Calculated properties

Crystal & Space group & Case & Theory & Result & expt. \\
\hline
CdAs$_2$ & I4$_1$22, no. 98 & -1.6% biaxial strain in the (001) plane & DFT (PBEsol) & unit cell dimension a 7.830 Å; c-axis lattice parameter 4.737 Å; mass per unit volume 5.998 g/cm3; mean NN distance 2.529 Å; shortest As nearest-neighbour distance 2.453 Å; longest As bond length in the first coordination shell 2.679 Å & unstrained CdAs2 (I4122): a = 7.95, c = 4.67 Å (powder, X-ray diffraction); unstrained CdAs2 (tetragonal, I4122): density = 5.64 g/cm³ \\
hcp Re & - & - & DFT (PBEsol) & unit cell dimension a 2.748 Å; c-axis lattice parameter 4.450 Å; mass per unit volume 21.24 g/cm3; mean NN distance 2.733 Å; shortest Re–X distance (X any atom) 2.733 Å & a = 2.761, c = 4.458 Å (hcp, 298 K, average of several determinations), density = 21.04 g/cm³ (hexagonal close-packed) \\
ZnO & F$\bar{4}$3m, no. 216 & at 1.5 GPa & DFT (PBEsol) & unit cell dimension a 4.536 Å; mass per unit volume 5.792 g/cm3; mean NN distance 1.964 Å; shortest Zn nearest-neighbour distance 1.964 Å; longest Zn bond length in the first coordination shell 1.964 Å; relative volume change -0.980 % & ZnO (P63mc) at ambient pressure: density = 5.6 g/cm³ (pigment); ZnO (zinc-blende, F-43m) at ambient pressure: a = 4.47 Å \\
InGaAl2N4 & I-4 & - & DFT (PBE) & unit cell dimension a 4.606 Å; c-axis lattice parameter 9.129 Å; mass per unit volume 5.050 g/cm3; mean NN distance 1.950 Å; shortest interatomic contact 1.906 Å & - \\
HfZrS$_3$Se & P3m1, no. 156 & - & PBE+D3(BJ) & unit cell dimension a 3.643 Å; c-axis lattice parameter 11.65 Å; mass per unit volume 5.518 g/cm3; mean NN distance 2.567 Å; shortest Se nearest-neighbour distance 2.683 Å; longest Se bond length in the first coordination shell 2.683 Å & - \\
NaLiSb2Se4 & Cm & - & DFT (PBEsol) & unit cell dimension a 5.773 Å; b-axis length 5.732 Å; c-axis lattice parameter 11.71 Å & - \\
CuAu-ordered GaAlN$_2$ & - & +0.5% biaxial strain in the (001) plane & DFT (PBEsol) & unit cell dimension a 3.159 Å; c-axis lattice parameter 4.400 Å; mass per unit volume 4.717 g/cm3; mean NN distance 1.912 Å; shortest Ga nearest-neighbour distance 1.952 Å; longest Ga bond length in the first coordination shell 1.952 Å & - \\
Ba$_2$CuO$_2$Te & P4/mmm, no. 123 & - & DFT (PBE) & unit cell dimension a 4.149 Å; c-axis lattice parameter 7.991 Å & - \\
TiNb$_4$VN$_6$ & Pmm2, no. 25 & at 8 GPa & r2SCAN meta-GGA & unit cell dimension a 3.027 Å; b-axis length 4.314 Å; c-axis lattice parameter 9.191 Å; mass per unit volume 7.673 g/cm3; mean NN distance 2.124 Å; shortest V nearest-neighbour distance 2.068 Å & - \\
Co$_4$SiGe & P2$_1$/m, no. 11 & - & DFT (PBEsol) & unit cell dimension a 4.880 Å; b-axis length 3.713 Å; c-axis lattice parameter 7.063 Å; mass per unit volume 8.731 g/cm3; mean NN distance 2.310 Å; conventional unit cell angle β 90.24 ° & - \\
Y2Ga2AlInN6 & P1 & -0.75% uniaxial strain along [001] & DFT-LDA & unit cell dimension a 5.250 Å; b-axis length 5.917 Å; c-axis lattice parameter 5.890 Å; mass per unit volume 5.659 g/cm3; mean NN distance 1.973 Å; shortest Y nearest-neighbour distance 2.208 Å & - \\
CoAgCu$_3$ & I4mm, no. 107 & -0.8% biaxial strain in the (001) plane & DFT (PBEsol) & unit cell dimension a 2.588 Å; c-axis lattice parameter 18.26 Å; mass per unit volume 9.708 g/cm3; mean NN distance 2.512 Å; shortest Ag nearest-neighbour distance 2.588 Å; longest Ag bond length in the first coordination shell 2.730 Å & - \\
fcc La & Fm-3m & - & DFT (PBEsol) & unit cell dimension a 5.107 Å; mass per unit volume 6.925 g/cm3; mean NN distance 3.612 Å; shortest La nearest-neighbour distance 3.612 Å; longest La bond length in the first coordination shell 3.612 Å & a = 5.304 Å (β, fcc, phase stable above 613 K), density = 6.19 g/cm³ (β (fcc, A1), phase stable above 310 C) \\
SnAsSe$_3$ & - & two-dimensional (2D) nanosheet & DFT (PBEsol) & unit cell dimension a 6.846 Å; mean NN distance 2.487 Å; z$_{max}$ − z$_{min}$ of the atomic positions 3.523 Å; shortest Se nearest-neighbour distance 2.383 Å; longest Se bond length in the first coordination shell 2.383 Å & - \\
HfZrSe$_4$ & P$\bar{3}$m1, no. 164 & +2% biaxial strain in the (0001) plane & PBE+D3(BJ) & unit cell dimension a 3.800 Å; c-axis lattice parameter 12.00 Å; mass per unit volume 6.477 g/cm3; mean NN distance 2.691 Å; shortest Se nearest-neighbour distance 2.687 Å; longest Se bond length in the first coordination shell 2.695 Å & - \\
NbO & Pm$\bar{3}$m, no. 221 & - & r2SCAN meta-GGA & unit cell dimension a 4.217 Å; mass per unit volume 7.233 g/cm3; mean NN distance 2.109 Å & a = 4.211 Å (cubic), density = 7.3 g/cm³ (X-ray) \\
Pt5S5Se3Te2 & Cm & Bi substituting for Pt (next to 1 S, 3 Se and 2 Te), 20% Bi & PBE+D3(BJ) & unit cell dimension a 22.80 Å; b-axis length 3.687 Å; c-axis lattice parameter 8.474 Å; ⟨d$_{NN}$⟩ (dopant site, 6-fold coordination) 2.934 Å; change in cell volume per atom 10.55 % & - \\
PdCdF$_6$ & R$\bar{3}$, no. 148 & - & DFT (PBEsol) & unit cell dimension a 5.111 Å; c-axis lattice parameter 14.39 Å; mass per unit volume 5.093 g/cm3; mean NN distance 1.957 Å & a = 5.08, c = 14.39 Å (LiSbF6 type), density = 5.16 g/cm³ (LiSbF6 type, X-ray) \\
rock-salt CsBr & Fm$\bar{3}$m, no. 225 & - & DFT (PBEsol) & unit cell dimension a 7.200 Å; mass per unit volume 3.787 g/cm3; mean NN distance 3.600 Å; average distance from Cs to its 6 nearest neighbors 3.600 Å & a = 7.23 Å (β, rock-salt); CsBr (CsCl structure, Pm-3m): density = 4.45 g/cm³ (293 K, X-ray) \\
CaF2-type CoSi$_2$ & - & at 20 GPa & DFT (PBEsol) & unit cell dimension a 5.164 Å; mass per unit volume 5.553 g/cm3; mean NN distance 2.236 Å; shortest Si nearest-neighbour distance 2.236 Å; longest Si bond length in the first coordination shell 2.236 Å; relative volume change -8.168 % & CoSi2 (CaF2 type, Fm-3m) at ambient pressure: density = 4.92 g/cm³; CoSi2 (fluorite, Fm-3m) at ambient pressure: a = 5.36 Å (298 K) \\
wurtzite BN & - & - & DFT (PBEsol) & unit cell dimension a 2.542 Å; c-axis lattice parameter 4.204 Å; mass per unit volume 3.502 g/cm3; mean NN distance 1.560 Å; shortest N nearest-neighbour distance 1.560 Å; longest N bond length in the first coordination shell 1.574 Å & a = 2.553, c = 4.228 Å (wurtzite, XRD), density = 3.49 g/cm³ (wurtzite, calculated from X-ray data) \\
TiFeO3 & R3c & - & DFT (PBE) & unit cell dimension a 5.115 Å; c-axis lattice parameter 13.82 Å & a = 5.124, c = 13.733 Å (LiNbO3-type, natural grains in shocked meteorite, electron diffraction) \\
graphite (C) & P63/mmc & +0.5% biaxial strain in the (0001) plane & rev-vdW-DF2 & unit cell dimension a 2.477 Å; c-axis lattice parameter 6.585 Å; mass per unit volume 2.279 g/cm3; mean NN distance 1.430 Å; shortest C nearest-neighbour distance 1.430 Å; longest C bond length in the first coordination shell 1.430 Å & unstrained C (graphite, P63/mmc): a = 2.456, c = 6.706 Å, density = 2.267 g/cm³ (288 K, X-ray density) \\
GeSb2Se2Te2 & R3m & - & rev-vdW-DF2 & unit cell dimension a 4.163 Å; c-axis lattice parameter 39.85 Å & - \\